At the r2SCAN+rVV10 level, Si2C3 [Imm2] shows a maximum distance from C to its first-shell neighbors of 1.795 Å.